Calculations on Ba3MgPt2O9 (P6_3/mmc) (T/K = 600) with r2SCAN yield a cubic-to-harmonic force ratio in percent at classical thermal displacements of 23, a four-phonon percentage of the total scattering rate of heat-carrying phonons of 16 and a wave-like tunneling share of κ_L in percent of 22.
With r2SCAN, we obtain for BaNi2As2 (C2/c) an average Ba Bader charge of 1.30 e, an average Ni Bader charge of -0.03 e and an average As Bader charge of -0.62 e.